monoclinic Cs2GeSe3 (P21/c)
functional: r²SCAN+rVV10
cell volume: 912.2 Å³
number of atoms in the cell: 24
volume per atom: 38.01 Å³